* FeB (space group Cmcm): DFT-r2SCAN volume of the conventional unit cell (Z = 4) 64.48 Å³, volume per atom 8.060 Å³